Computed values

Within r2SCAN+rVV10, EuSc2Te4 (P2/m) is found to have an orbital-resolved DOS at EF for Eu 5d (eV⁻¹ per Eu atom) of 0.023, an orbital-resolved DOS at EF for Eu 4f (eV⁻¹ per Eu atom) of 1.02, an orbital-resolved DOS at EF for Sc 3d (eV⁻¹ per Sc atom) of 0.031, an orbital-resolved DOS at EF for Te 5s (eV⁻¹ per Te atom) of 0.00 and an orbital-resolved DOS at EF for Te 5p (eV⁻¹ per Te atom) of 0.016. Within HSE06, a Mg dopant on a Ti site in rutile titanium dioxide (P4_2/mnm) (remark: sensitive to the host's soft mode) is found to have a net magnetic moment of the defect with charge 0 of 0 μB and a net magnetic moment of the defect with charge -2 of 0 μB.